{"formula": "ScTi2Ir9", "sg": "P4/mmm", "xc": "r2SCAN", "elastic constant C11 [GPa]": 430, "elastic constant C12 [GPa]": 236, "elastic constant C13 [GPa]": 232, "elastic constant C33 [GPa]": 428, "elastic constant C44 [GPa]": 218, "elastic constant C66 [GPa]": 224}
{"formula": "Mn1 O6 Sc2 Ti1", "sg": "No. 14", "xc": "r2SCAN+U", "elastic constant C46 [GPa]": 10.4}
{"formula": "Li2VO2(PO4)", "sg": "Pna21", "xc": "r2SCAN", "elastic constant C11 [GPa]": 105, "elastic constant C12 [GPa]": 24.2, "elastic constant C13 [GPa]": 48.4, "elastic constant C22 [GPa]": 158, "elastic constant C23 [GPa]": 34.2, "elastic constant C33 [GPa]": 154}
{"formula": "Rh5CuIn6", "sg": "P2/m", "xc": "r2SCAN", "elastic constant C46 [GPa]": 5.8}
{"formula": "Ca3 Cu2 Ni2 P4", "sg": "No. 164", "xc": "r2SCAN", "elastic constant C11 [GPa]": 186, "elastic constant C12 [GPa]": 69.2, "elastic constant C13 [GPa]": 43.3, "elastic constant C33 [GPa]": 142, "elastic constant C44 [GPa]": 51.0, "elastic constant C14 [GPa]": 4.9}
{"formula": "B2 Ba1 O13 S3", "sg": "No. 62", "xc": "r2SCAN", "elastic constant C11 [GPa]": 84.8, "elastic constant C12 [GPa]": 10.5, "elastic constant C13 [GPa]": 15.2, "elastic constant C22 [GPa]": 58.9, "elastic constant C23 [GPa]": 4.6, "elastic constant C33 [GPa]": 133}
{"formula": "Cu4 In2 Mn1 Sc1", "sg": "No. 123", "xc": "r2SCAN", "elastic constant C11 [GPa]": 197, "elastic constant C12 [GPa]": 33.9, "elastic constant C13 [GPa]": 93.1, "elastic constant C33 [GPa]": 137, "elastic constant C44 [GPa]": 80.8, "elastic constant C66 [GPa]": 21.1}
{"formula": "Ba4AgO", "sg": "Cmcm", "xc": "r2SCAN", "elastic constant C11 [GPa]": 21.6, "elastic constant C12 [GPa]": 3.5, "elastic constant C13 [GPa]": 11.4, "elastic constant C22 [GPa]": 14.2, "elastic constant C23 [GPa]": 12.9, "elastic constant C33 [GPa]": 31.2}
{"formula": "Mo1 Sc4 Si3", "sg": "No. 140", "xc": "r2SCAN", "elastic constant C11 [GPa]": 219, "elastic constant C12 [GPa]": 86.4, "elastic constant C13 [GPa]": 57.2, "elastic constant C33 [GPa]": 207, "elastic constant C44 [GPa]": 33.9, "elastic constant C66 [GPa]": 87.8}
{"formula": "TiAs", "sg": "P63/mmc", "xc": "r2SCAN", "elastic constant C11 [GPa]": 201, "elastic constant C12 [GPa]": 78.3, "elastic constant C13 [GPa]": 93.3, "elastic constant C33 [GPa]": 217, "elastic constant C44 [GPa]": 120}
{"formula": "Eu2(C2O4)(HPO3)2·4H2O", "sg": "No. 2", "xc": "r2SCAN", "elastic constant C45 [GPa]": -3.5, "elastic constant C46 [GPa]": 1.0, "elastic constant C56 [GPa]": 1.9}
{"formula": "S5 Se1 Sn4", "sg": "No. 12", "xc": "r2SCAN+rVV10", "elastic constant C46 [GPa]": -8.9}